- Nb5GaSn2 [I4/mcm]: GGA-PBE theoretical density 8.63 g/cm^3, energy above the convex hull of competing phases -21 meV atom⁻¹, energy of cohesion 5.73 eV/atom, electronic DOS g(EF) 0.62 per eV per atom